1. orthorhombic LuScSi2 [Amm2]: GGA-PBEsol formation energy from the elements -0.88 eV per atom